Ag$_{4}$SrSi$_{2}$ in Cmmm, orthorhombic by DFT (r2SCAN) => total magnetic moment 0.00 μB per formula unit